First-principles data

1. In₅Pd₂La (Immm): r2SCAN meta-GGA imaginary part of the interband dielectric function at 3 eV 13, imaginary part of the interband dielectric function at 5 eV 6.2
2. SrYS2 (P4/mmm): r2SCAN meta-GGA imaginary part of the interband dielectric function at 0.5 eV 0.45, imaginary part of the interband dielectric function at 0.75 eV 0.22, imaginary part of the interband dielectric function at 1 eV 0.15, imaginary part of the interband dielectric function at 1.25 eV 0.14, imaginary part of the interband dielectric function at 1.5 eV 0.57, imaginary part of the interband dielectric function at 2 eV 1.0
3. VTa₃Sr₄O₁₂ (Im-3m): r2SCAN+U imaginary part of the interband dielectric function at 0.5 eV 0.55, imaginary part of the interband dielectric function at 0.75 eV 0.05, imaginary part of the interband dielectric function at 1 eV 0.00, imaginary part of the interband dielectric function at 1.25 eV 1.5, imaginary part of the interband dielectric function at 1.5 eV 21, imaginary part of the interband dielectric function at 2 eV 1.2
4. Al₂ZnSc₃ (P4/mmm): r2SCAN meta-GGA imaginary part of the interband dielectric function at 0.5 eV 18, imaginary part of the interband dielectric function at 0.75 eV 12, imaginary part of the interband dielectric function at 1 eV 17, imaginary part of the interband dielectric function at 1.25 eV 22, imaginary part of the interband dielectric function at 1.5 eV 34, imaginary part of the interband dielectric function at 2 eV 27
5. ZnNiHf₄ (P4/mcc): r2SCAN meta-GGA imaginary part of the interband dielectric function at 0.5 eV 114, imaginary part of the interband dielectric function at 0.75 eV 65, imaginary part of the interband dielectric function at 1 eV 45, imaginary part of the interband dielectric function at 1.25 eV 28, imaginary part of the interband dielectric function at 1.5 eV 23, imaginary part of the interband dielectric function at 2 eV 17
6. AgCu₄Pd (Cmmm): r2SCAN meta-GGA imaginary part of the interband dielectric function at 0.5 eV 64, imaginary part of the interband dielectric function at 0.75 eV 46, imaginary part of the interband dielectric function at 1 eV 23, imaginary part of the interband dielectric function at 1.25 eV 13, imaginary part of the interband dielectric function at 1.5 eV 12, imaginary part of the interband dielectric function at 2 eV 12
7. Ti₂HfSi₂ (P4/mbm): r2SCAN meta-GGA imaginary part of the interband dielectric function at 3 eV 15, imaginary part of the interband dielectric function at 5 eV 9.7
8. Fe4Pd5Ag (P4/mmm): r2SCAN meta-GGA imaginary part of the interband dielectric function at 0.5 eV 42, imaginary part of the interband dielectric function at 0.75 eV 26, imaginary part of the interband dielectric function at 1 eV 23, imaginary part of the interband dielectric function at 1.25 eV 24, imaginary part of the interband dielectric function at 1.5 eV 23, imaginary part of the interband dielectric function at 2 eV 20